TaPtGa (space group F-43m)
functional: r2SCAN
conventional cell volume (12 atoms): 217.9 Å³

Mo4TiNb3 (space group P4/mmm, No. 123)
functional: r2SCAN
volume of the conventional unit cell (Z = 1): 131.5 Å³